Simulation summary

CaTe2O5 in #60 was studied in r2SCAN meta-GGA, where its vibrational entropy S_vib at T = 50 K equals 24.8 J/(mol K), its vibrational entropy S_vib at T = 100 K equals 67.2 J/(mol K), its vibrational entropy S_vib at T = 200 K equals 141.6 J/(mol K), its vibrational entropy S_vib at T = 298 K equals 200.0 J/(mol K), its vibrational entropy S_vib at T = 600 K equals 321.6 J/(mol K) and its vibrational entropy S_vib at T = 1000 K equals 419.2 J/(mol K). Within r2SCAN+rVV10, Y2MgTe4 in #227 is found to have a vibrational entropy S_vib at T = 50 K of 51.1 J/(mol K), a vibrational entropy S_vib at T = 100 K of 125.3 J/(mol K), a vibrational entropy S_vib at T = 200 K of 228.9 J/(mol K), a vibrational entropy S_vib at T = 298 K of 294.7 J/(mol K), a vibrational entropy S_vib at T = 600 K of 415.1 J/(mol K) and a vibrational entropy S_vib at T = 1000 K of 503.3 J/(mol K). ThCl4 in I41/a was studied in r2SCAN+rVV10, where its vibrational entropy S_vib at T = 50 K equals 22.5 J/(mol K), its vibrational entropy S_vib at T = 100 K equals 63.0 J/(mol K), its vibrational entropy S_vib at T = 200 K equals 130.0 J/(mol K), its vibrational entropy S_vib at T = 298 K equals 175.0 J/(mol K), its vibrational entropy S_vib at T = 600 K equals 259.5 J/(mol K) and its vibrational entropy S_vib at T = 1000 K equals 323.0 J/(mol K). Sr2CuFeO3S in #129 was studied in r2SCAN meta-GGA, where its vibrational entropy S_vib at T = 50 K equals 19.2 J/(mol K), its vibrational entropy S_vib at T = 100 K equals 65.6 J/(mol K), its vibrational entropy S_vib at T = 200 K equals 152.8 J/(mol K), its vibrational entropy S_vib at T = 298 K equals 217.6 J/(mol K), its vibrational entropy S_vib at T = 600 K equals 347.2 J/(mol K) and its vibrational entropy S_vib at T = 1000 K equals 446.4 J/(mol K). Within r2SCAN meta-GGA, caesium tetrafluoroberyllate (Cs2BeF4) in #62 is found to have a vibrational entropy S_vib at T = 50 K of 41.3 J/(mol K), a vibrational entropy S_vib at T = 100 K of 97.3 J/(mol K), a vibrational entropy S_vib at T = 200 K of 175.7 J/(mol K), a vibrational entropy S_vib at T = 298 K of 230.3 J/(mol K), a vibrational entropy S_vib at T = 600 K of 339.5 J/(mol K) and a vibrational entropy S_vib at T = 1000 K of 425.6 J/(mol K). Within r2SCAN+U, CoTiF6 in #148 is found to have a vibrational entropy S_vib at T = 50 K of 13.6 J/(mol K), a vibrational entropy S_vib at T = 100 K of 50.4 J/(mol K), a vibrational entropy S_vib at T = 200 K of 126.4 J/(mol K), a vibrational entropy S_vib at T = 298 K of 186.4 J/(mol K), a vibrational entropy S_vib at T = 600 K of 311.2 J/(mol K) and a vibrational entropy S_vib at T = 1000 K of 409.6 J/(mol K). Within r2SCAN+rVV10, TlHoS2 in #166 is found to have a vibrational entropy S_vib at T = 50 K of 31.6 J/(mol K), a vibrational entropy S_vib at T = 100 K of 68.8 J/(mol K), a vibrational entropy S_vib at T = 200 K of 123.6 J/(mol K), a vibrational entropy S_vib at T = 298 K of 160.4 J/(mol K), a vibrational entropy S_vib at T = 600 K of 228.0 J/(mol K) and a vibrational entropy S_vib at T = 1000 K of 278.8 J/(mol K). SrOs2P2 in I4/mmm was studied in r2SCAN meta-GGA, where its vibrational entropy S_vib at T = 50 K equals 19.5 J/(mol K), its vibrational entropy S_vib at T = 100 K equals 55.0 J/(mol K), its vibrational entropy S_vib at T = 200 K equals 113.0 J/(mol K), its vibrational entropy S_vib at T = 298 K equals 155.5 J/(mol K), its vibrational entropy S_vib at T = 600 K equals 237.5 J/(mol K) and its vibrational entropy S_vib at T = 1000 K equals 300.0 J/(mol K). ScGeTaO6 in P42nm was studied in r2SCAN meta-GGA, where its vibrational entropy S_vib at T = 50 K equals 7.2 J/(mol K), its vibrational entropy S_vib at T = 100 K equals 30.6 J/(mol K), its vibrational entropy S_vib at T = 200 K equals 91.8 J/(mol K), its vibrational entropy S_vib at T = 298 K equals 150.3 J/(mol K), its vibrational entropy S_vib at T = 600 K equals 281.7 J/(mol K) and its vibrational entropy S_vib at T = 1000 K equals 389.7 J/(mol K). Experimentally, CoSn (P6/mmm) has a standard entropy of 71.6 J/(mol K) (298 K). kagome CoSn was studied in r2SCAN meta-GGA, where its vibrational entropy S_vib at T = 50 K equals 6.2 J/(mol K), its vibrational entropy S_vib at T = 100 K equals 22.6 J/(mol K), its vibrational entropy S_vib at T = 200 K equals 49.8 J/(mol K), its vibrational entropy S_vib at T = 298 K equals 68.2 J/(mol K), its vibrational entropy S_vib at T = 600 K equals 102.0 J/(mol K) and its vibrational entropy S_vib at T = 1000 K equals 127.2 J/(mol K). Sc11Ge10 in #139 was studied in r2SCAN meta-GGA, where its vibrational entropy S_vib at T = 50 K equals 50 J/(mol K), its vibrational entropy S_vib at T = 100 K equals 206 J/(mol K), its vibrational entropy S_vib at T = 200 K equals 479 J/(mol K), its vibrational entropy S_vib at T = 298 K equals 670 J/(mol K), its vibrational entropy S_vib at T = 600 K equals 1023 J/(mol K) and its vibrational entropy S_vib at T = 1000 K equals 1287 J/(mol K). CaMnOSe in Cmc21 was studied in r2SCAN meta-GGA, where its vibrational entropy S_vib at T = 50 K equals 11.6 J/(mol K), its vibrational entropy S_vib at T = 100 K equals 38.0 J/(mol K), its vibrational entropy S_vib at T = 200 K equals 84.4 J/(mol K), its vibrational entropy S_vib at T = 298 K equals 118.0 J/(mol K), its vibrational entropy S_vib at T = 600 K equals 183.2 J/(mol K) and its vibrational entropy S_vib at T = 1000 K equals 233.2 J/(mol K). CoPt2O6 in P-31m was studied in r2SCAN+U, where its vibrational entropy S_vib at T = 50 K equals 9.0 J/(mol K), its vibrational entropy S_vib at T = 100 K equals 36.9 J/(mol K), its vibrational entropy S_vib at T = 200 K equals 99.9 J/(mol K), its vibrational entropy S_vib at T = 298 K equals 158.4 J/(mol K), its vibrational entropy S_vib at T = 600 K equals 290.7 J/(mol K) and its vibrational entropy S_vib at T = 1000 K equals 399.6 J/(mol K). In the lab, Ca2Mg5Si8O22F2 (C2/m) shows a standard entropy of 541.4 J/(mol K) (fluor-tremolite, 298 K). fluoro-tremolite Ca2Mg5Si8O22F2 was studied in r2SCAN meta-GGA, where its vibrational entropy S_vib at T = 50 K equals 16 J/(mol K), its vibrational entropy S_vib at T = 100 K equals 94 J/(mol K), its vibrational entropy S_vib at T = 200 K equals 324 J/(mol K), its vibrational entropy S_vib at T = 298 K equals 542 J/(mol K), its vibrational entropy S_vib at T = 600 K equals 1069 J/(mol K) and its vibrational entropy S_vib at T = 1000 K equals 1521 J/(mol K). Within r2SCAN meta-GGA, CaCu3Ru4O12 in Im-3 is found to have a vibrational entropy S_vib at T = 50 K of 14 J/(mol K), a vibrational entropy S_vib at T = 100 K of 74 J/(mol K), a vibrational entropy S_vib at T = 200 K of 230 J/(mol K), a vibrational entropy S_vib at T = 298 K of 368 J/(mol K), a vibrational entropy S_vib at T = 600 K of 670 J/(mol K) and a vibrational entropy S_vib at T = 1000 K of 912 J/(mol K). stannite CCdTS (Cu2CdSnS4) in #121 was studied in r2SCAN meta-GGA, where its vibrational entropy S_vib at T = 50 K equals 39.2 J/(mol K), its vibrational entropy S_vib at T = 100 K equals 100.8 J/(mol K), its vibrational entropy S_vib at T = 200 K equals 200.0 J/(mol K), its vibrational entropy S_vib at T = 298 K equals 270.4 J/(mol K), its vibrational entropy S_vib at T = 600 K equals 404.0 J/(mol K) and its vibrational entropy S_vib at T = 1000 K equals 504.8 J/(mol K). MnVP2O7 in C2 was studied in r2SCAN+U, where its vibrational entropy S_vib at T = 50 K equals 11 J/(mol K), its vibrational entropy S_vib at T = 100 K equals 45 J/(mol K), its vibrational entropy S_vib at T = 200 K equals 118 J/(mol K), its vibrational entropy S_vib at T = 298 K equals 183 J/(mol K), its vibrational entropy S_vib at T = 600 K equals 330 J/(mol K) and its vibrational entropy S_vib at T = 1000 K equals 458 J/(mol K). Within r2SCAN meta-GGA, MnFeOTe in #11 is found to have a vibrational entropy S_vib at T = 50 K of 19.2 J/(mol K), a vibrational entropy S_vib at T = 100 K of 48.4 J/(mol K), a vibrational entropy S_vib at T = 200 K of 95.6 J/(mol K), a vibrational entropy S_vib at T = 298 K of 129.2 J/(mol K), a vibrational entropy S_vib at T = 600 K of 194.8 J/(mol K) and a vibrational entropy S_vib at T = 1000 K of 244.8 J/(mol K). Within r2SCAN meta-GGA, neodymium tin oxide (Nd2Sn2O7) in #227 is found to have a vibrational entropy S_vib at T = 50 K of 15 J/(mol K), a vibrational entropy S_vib at T = 100 K of 57 J/(mol K), a vibrational entropy S_vib at T = 200 K of 148 J/(mol K), a vibrational entropy S_vib at T = 298 K of 227 J/(mol K), a vibrational entropy S_vib at T = 600 K of 394 J/(mol K) and a vibrational entropy S_vib at T = 1000 K of 528 J/(mol K). ordered Zr0.5Ti0.5S3 in #6 was studied in r2SCAN+rVV10, where its vibrational entropy S_vib at T = 50 K equals 7.2 J/(mol K), its vibrational entropy S_vib at T = 100 K equals 27.2 J/(mol K), its vibrational entropy S_vib at T = 200 K equals 70.0 J/(mol K), its vibrational entropy S_vib at T = 298 K equals 102.8 J/(mol K), its vibrational entropy S_vib at T = 600 K equals 167.6 J/(mol K) and its vibrational entropy S_vib at T = 1000 K equals 217.6 J/(mol K). As measured, PbClF (P4/nmm) has a standard entropy of 121.8 J/(mol K) (298 K). Within r2SCAN meta-GGA, matlockite (PbClF) in P4/nmm is found to have a vibrational entropy S_vib at T = 50 K of 19.8 J/(mol K), a vibrational entropy S_vib at T = 100 K of 48.9 J/(mol K), a vibrational entropy S_vib at T = 200 K of 91.5 J/(mol K), a vibrational entropy S_vib at T = 298 K of 119.4 J/(mol K), a vibrational entropy S_vib at T = 600 K of 170.4 J/(mol K) and a vibrational entropy S_vib at T = 1000 K of 208.5 J/(mol K). Bi2InS4Cl in #12 was studied in r2SCAN+rVV10, where its vibrational entropy S_vib at T = 50 K equals 48.8 J/(mol K), its vibrational entropy S_vib at T = 100 K equals 115.2 J/(mol K), its vibrational entropy S_vib at T = 200 K equals 220.8 J/(mol K), its vibrational entropy S_vib at T = 298 K equals 292.8 J/(mol K), its vibrational entropy S_vib at T = 600 K equals 427.2 J/(mol K) and its vibrational entropy S_vib at T = 1000 K equals 528.0 J/(mol K). ordered Mg0.25Zn0.75O in #8 was studied in r2SCAN meta-GGA, where its vibrational entropy S_vib at T = 50 K equals 2.8 J/(mol K), its vibrational entropy S_vib at T = 100 K equals 10.4 J/(mol K), its vibrational entropy S_vib at T = 200 K equals 26.4 J/(mol K), its vibrational entropy S_vib at T = 298 K equals 40.4 J/(mol K), its vibrational entropy S_vib at T = 600 K equals 70.8 J/(mol K) and its vibrational entropy S_vib at T = 1000 K equals 95.2 J/(mol K). ordered W0.875Mo0.125Se2 in #187 was studied in r2SCAN+rVV10, where its vibrational entropy S_vib at T = 50 K equals 7.8 J/(mol K), its vibrational entropy S_vib at T = 100 K equals 27.0 J/(mol K), its vibrational entropy S_vib at T = 200 K equals 64.2 J/(mol K), its vibrational entropy S_vib at T = 298 K equals 90.6 J/(mol K), its vibrational entropy S_vib at T = 600 K equals 140.7 J/(mol K) and its vibrational entropy S_vib at T = 1000 K equals 178.5 J/(mol K).